DFT results

trigonal CaHfWO6 (P-31c)
functional: DFT-r2SCAN
rms displacement along one axis at 0 K (Ca): 0.050 Å
rms displacement along one axis at 0 K (Hf): 0.032 Å
rms displacement along one axis at 0 K (W): 0.029 Å
rms displacement along one axis at 0 K (O): 0.055 Å

monoclinic CrWO3 (P21/c)
functional: r2SCAN+U
rms displacement along one axis at 0 K (Cr): 0.037 Å
rms displacement along one axis at 0 K (W): 0.027 Å
rms displacement along one axis at 0 K (O): 0.053 Å

monoclinic K3NaMo2O8 (C2/c)
functional: DFT-r2SCAN
rms displacement along one axis at 0 K (K): 0.066 Å
rms displacement along one axis at 0 K (Na): 0.066 Å
rms displacement along one axis at 0 K (Mo): 0.041 Å
rms displacement along one axis at 0 K (O): 0.077 Å

gamma-TiH (P42/mmc)
functional: DFT-r2SCAN
rms displacement along one axis at 0 K (Ti): 0.045 Å
rms displacement along one axis at 0 K (H): 0.116 Å

Ba2ZnP2 (Ibam)
functional: r2SCAN+rVV10
rms displacement along one axis at 0 K (Ba): 0.041 Å
rms displacement along one axis at 0 K (Zn): 0.047 Å
rms displacement along one axis at 0 K (P): 0.055 Å

Li2BeF4 (R-3)
functional: DFT-r2SCAN
rms displacement along one axis at 0 K (Li): 0.083 Å
rms displacement along one axis at 0 K (Be): 0.064 Å
rms displacement along one axis at 0 K (F): 0.067 Å

monoclinic CuMg4O5 (C2/m)
functional: DFT-r2SCAN
rms displacement along one axis at 0 K (Cu): 0.039 Å
rms displacement along one axis at 0 K (Mg): 0.048 Å
rms displacement along one axis at 0 K (O): 0.052 Å

NiTiF6 (R-3)
functional: r2SCAN+U
rms displacement along one axis at 0 K (Ni): 0.041 Å
rms displacement along one axis at 0 K (Ti): 0.039 Å
rms displacement along one axis at 0 K (F): 0.064 Å

orthorhombic Sb2Se3 (Pnma)
functional: r2SCAN+rVV10
rms displacement along one axis at 0 K (Sb): 0.045 Å
rms displacement along one axis at 0 K (Se): 0.046 Å

CaMgGeO4 (Pnma)
functional: DFT-r2SCAN
rms displacement along one axis at 0 K (Ca): 0.046 Å
rms displacement along one axis at 0 K (Mg): 0.052 Å
rms displacement along one axis at 0 K (Ge): 0.036 Å
rms displacement along one axis at 0 K (O): 0.055 Å

YZr2F11 (Ibam)
functional: DFT-r2SCAN
rms displacement along one axis at 0 K (Y): 0.034 Å
rms displacement along one axis at 0 K (Zr): 0.032 Å
rms displacement along one axis at 0 K (F): 0.068 Å

orthorhombic RbLiLa2Se4 (Cmcm)
functional: r2SCAN+rVV10
rms displacement along one axis at 0 K (Rb): 0.055 Å
rms displacement along one axis at 0 K (Li): 0.088 Å
rms displacement along one axis at 0 K (La): 0.037 Å
rms displacement along one axis at 0 K (Se): 0.046 Å

cubic Mg3CdSe4 (P-43m)
functional: r2SCAN+rVV10
rms displacement along one axis at 0 K (Mg): 0.061 Å
rms displacement along one axis at 0 K (Cd): 0.047 Å
rms displacement along one axis at 0 K (Se): 0.047 Å

tetragonal BaSrTe2 (P4/mmm)
functional: r2SCAN+rVV10
rms displacement along one axis at 0 K (Ba): 0.040 Å
rms displacement along one axis at 0 K (Sr): 0.048 Å
rms displacement along one axis at 0 K (Te): 0.042 Å

monoclinic Ba2RuO2Se2 (C2/m)
functional: DFT-r2SCAN
rms displacement along one axis at 0 K (Ba): 0.038 Å
rms displacement along one axis at 0 K (Ru): 0.035 Å
rms displacement along one axis at 0 K (O): 0.059 Å
rms displacement along one axis at 0 K (Se): 0.042 Å

orthorhombic PrPS (Pnma)
functional: DFT-r2SCAN
rms displacement along one axis at 0 K (Pr): 0.034 Å
rms displacement along one axis at 0 K (P): 0.051 Å
rms displacement along one axis at 0 K (S): 0.049 Å